Computed values

The (110) surface of NdCoC2 [Cc] (ending in Nd over C) was studied in DFT (r2SCAN), where its work function equals 2.27 eV.

NaBaCoH6 [F-43m] was studied in vdW-DF2, where its volume equals 12.7 Å³/atom.

Within DFT (r2SCAN), ThCr2Si2-type HoIr<sub>2</sub>Si<sub>2</sub> is found to have an elastic constant (C11) of 339 GPa, an elastic constant (C12) of 151 GPa, an elastic constant (C13) of 109 GPa, an elastic constant (C33) of 327 GPa, an elastic constant (C44) of 108 GPa and an elastic constant (C66) of 157 GPa.

Within MACE-MPA-0 (machine-learned potential), In<sub>4</sub>NiPd<sub>2</sub> [R-3m] is found to have a lowest optical phonon at the zone centre (negative if imaginary) of 63.63 cm⁻¹.

ClO<sub>3</sub>ScSr<sub>2</sub> [P4/nmm] was studied in DFT (r2SCAN), where its lowest optical phonon at the zone centre (negative if imaginary) equals 54.82 cm⁻¹, its mean electronic relative permittivity equals 3.568, its long-wavelength refractive index (mean over directions) equals 1.889 and its birefringence (extraordinary less ordinary index) equals -0.010.

Within DFT (LDA), Ca2TeCl2 [P-3m1] is found to have a formation energy of -2.25 eV/atom.

Within DFT (r2SCAN), Er<sub>2</sub>FeSi<sub>2</sub> [C2/m] is found to have a unscreened plasma energy of free electrons of 1.22 eV, a least unscreened plasma energy over polarisations of 1.03 eV, a lowest plasmon of 16.24 eV, a sunlight absorbed by an opaque piece of 50 %, a daylight through a 10 nm film of 29 % and a width of hyperbolic range of 0.00 eV.

KCdP [P63/mmc] was studied in DFT (r2SCAN), where its volume equals 27.8 Å³/atom.

lacunar spinel GaNb<sub>4</sub>S<sub>8</sub> was studied in DFT (r2SCAN), where its energy above hull equals 22 meV/atom, its cohesive energy equals 5.21 eV/atom and its density equals 4.59 g/cm³.

Sb on Pd's site in CuPdSbS3 [P212121] was studied in hybrid DFT (HSE06), where its transition level above valence band (+1/-1) equals 0.84 eV and its transition level below conduction band (+1/-1) equals 0.51 eV.

Within optB88-vdW, ordered ScZn<sub>2</sub>Al<sub>0.5</sub>Ga<sub>1.5</sub> [C222] (remark: doubtful: it includes the strain energy of another functional's geometry) is found to have a formation energy of -0.27 eV/atom.

Cu2GaAlSeS3 [P1] was studied in DFT (r2SCAN) (remark: without LO-TO splitting), where its highest zone-center phonon frequency equals 432 cm-1.